First-principles data

| Compound | Symmetry | Theory | Result |
|---|---|---|---|
| MgAlBO4 | Pnma | HSE06 | calculated band gap 8.3 eV |
| YSeS | P21/c | r²SCAN | quadrupole coupling size (S) 6.28 MHz; highest NQR line (S) 3.19 MHz |